First-principles data

r²SCAN+rVV10 predicts that In₂SnSe in I-42d, #122 has an isochoric heat capacity (50 K) of 47.2 J/(mol K), an isochoric heat capacity (100 K) of 77.2 J/(mol K), an isochoric heat capacity (200 K) of 92.8 J/(mol K), an isochoric heat capacity (298 K) of 96.4 J/(mol K), an isochoric heat capacity (600 K) of 98.8 J/(mol K) and an isochoric heat capacity (1000 K) of 99.6 J/(mol K).
PBEsol+DMFT gives Ni₆ZnPb in P-6m2, #187 an electronic heat capacity coefficient γ of 56.768 mJ/(mol K²).
PBEsol+DMFT predicts that Mo₂Ag₂CoAl₃ in P4mm, #99 has an electronic heat capacity coefficient γ of 23.888 mJ/(mol K²).
r²SCAN predicts that Ta₃Zn in P4/mmm, #123 has an energy above hull of 75 meV/atom, a cohesive energy of 6.34 eV/atom, a states at Fermi level of 0.78 per eV per atom, an unenhanced Sommerfeld coefficient of 7.32 mJ/(mol K²), a density of 14.88 g/cm³ and a formation energy with spin-orbit coupling of -0.004 eV/atom.
r²SCAN gives Zr₅Ag in P4/mmm, #123 an energy above hull of 38 meV/atom, a cohesive energy of 5.23 eV/atom, a states at Fermi level of 1.06 per eV per atom, an unenhanced Sommerfeld coefficient of 15.00 mJ/(mol K²) and a density of 7.02 g/cm³.
r²SCAN gives NbW₂Cr in F-43m, #216 an energy above hull of 129 meV/atom, a cohesive energy of 6.38 eV/atom, a states at Fermi level of 0.53 per eV per atom, an unenhanced Sommerfeld coefficient of 5.00 mJ/(mol K²), a density of 13.89 g/cm³ and a formation energy with spin-orbit coupling of 0.095 eV/atom.
r²SCAN predicts that MgTiRuRh in F-43m, #216 has an energy above hull of 85 meV/atom, a cohesive energy of 5.13 eV/atom, a states at Fermi level of 0.61 per eV per atom, an unenhanced Sommerfeld coefficient of 5.76 mJ/(mol K²) and a density of 7.92 g/cm³.
r²SCAN, harmonic predicts that Sc2GeTe4 in C2/m has a ratio of the lowest phonon gap's upper edge to its lower (1 if there is no gap) by r2SCAN of 1, a zero-point energy by r2SCAN of 21.6 meV per atom and a vibrational entropy at 298 K by r2SCAN of 300.3 J/(mol K).